Computed values

crystal; space group; theory; cell efficiency under the lamp [%]; fill factor under the lamp [%]; short-circuit current per watt under the lamp [mA/W]; open-circuit voltage under the lamp [V]
InZnAsSe; R3m, no. 160; a photovoltaic cell's simulation (drift-diffusion, with HSE06's gap and AMSET on r2SCAN's bands); 2.82; 45; 414; 0.15